At the DFT-PBEsol level, Bi₂CdSi (I4̄2d) (uniaxial strain ∥ [100]: +2%) shows a frequency of the lowest Γ-point optical mode (negative values denote imaginary frequencies) of 10.90 cm^-1.
According to DFT (r2SCAN), BaLaSn (I4/mmm) has an ε_1 at 633 nm of 6.1 and an optical dielectric constant (imaginary part, 633 nm) of 12.
At the DFT (r2SCAN) level, La2CuZnO6 (R-3) shows a Drude plasma frequency of 1.98 eV, a root-mean-square Fermi velocity of 3.60 ×10⁵ m/s, a bulk resistivity × electron mean free path of 48.5 ×10⁻¹⁶ Ω m², a lowest plasma frequency ω_p of 1.88 eV, a largest intraband plasma frequency of 2.18 eV and a figure of merit ρλ along the optimal transport axis of 42.6 ×10⁻¹⁶ Ω m².
According to r2SCAN with spin–orbit coupling, CaO₁₂P₄Tl₂ (I4̄) has a spin splitting of the valence band of 0.00 meV and a conduction-electron spin splitting of 200 meV.
According to r2SCAN+U+rVV10, Br₆NaW (C2/c) has a spacing between the uppermost valence band and the next one of like spin of 0.10 eV.
According to DFT (r2SCAN), AlGaMg (Pnma) has a CIE 1976 lightness of 88, an a* value of -4, a CIELAB yellow-blue coordinate b* of -3 and a chroma (C*_ab) of 5.
At the r2SCAN+rVV10 level, MgBr₂(0001) covered by Ag₂F(011̄1) (remark: this method failed a lab check: work of separation) shows a work of separation W_sep of 0.35 J m-2.
According to DFT (r2SCAN), IrPd₂Ta (Amm2) has a bare intraband plasma frequency ħω_p of 2.75 eV, a smallest principal Drude plasma energy ħω_p of 2.10 eV, a solar-weighted absorptance of an optically thick sample of 43 %, a visible light transmittance of a 10 nm film of 12 %, a width of the hyperbolic region of 0.00 eV and an average interband ε₂ between 800 and 2500 nm of 32.
According to PET-OMat-S (machine-learned potential), BiGeScSe₂Y₃ (Pm) has a frequency of the lowest Γ-point optical mode (negative values denote imaginary frequencies) of 69.57 cm^-1.
At the PET-MAD-S 1.6 (machine-learned potential) level, BeCdHgSe₃ (Cm) (remark: without LO-TO splitting) shows a highest optical phonon frequency at Γ of 487 cm^-1.
According to r2SCAN+rVV10, CaI₄Sn (P2/m) has an energy above the convex hull of 0.0 meV per atom, a crystal binding energy relative to isolated atoms of 3.10 eV atom⁻¹, a density ρ of 4.54 g/cm3 and a formation energy with SOC of -1.166 eV atom⁻¹.
According to r2SCAN+rVV10, Sr₂Si(001) covered by Tm₂O₂S(0001) has a work of separation W_sep of 0.67 J m-2, a shortest interatomic distance across the interface of 2.54 Å and an interface dipole Δ of 0.45 eV.
According to r2SCAN with HSE06 band edges, a N_{O} center in Ba₂Ge₂MgO₇ (P4̄2₁m) (2c lattice site at (0, 0.5, 0.84) in reduced coordinates) has a (+1/0) thermodynamic transition level above the valence band edge of 0.89 eV, a (+1/0) thermodynamic transition level below the conduction band edge of 4.62 eV, a (0/-1) thermodynamic transition level above the valence band edge of 2.51 eV and a (0/-1) thermodynamic transition level below the conduction band edge of 3.01 eV.
According to DFT (r2SCAN), VB on AlAs(001) has an energy per unit interface area of 2.68 J m-2.
According to DFT (r2SCAN), Ba₃BiO₉Te₂ (P3̄m1) has an average QTAIM atomic volume of Ba of 24.2 Å³, an average QTAIM atomic volume of Bi of 16.4 Å³, an average QTAIM atomic volume of Te of 12.0 Å³ and an average QTAIM atomic volume of O of 14.5 Å³.
At the vdW-DF-cx level, ZnCdP4 (Pc) (+1.5% shear strain between [010] and [001]) shows a calculated band gap E_g of 1.39 eV.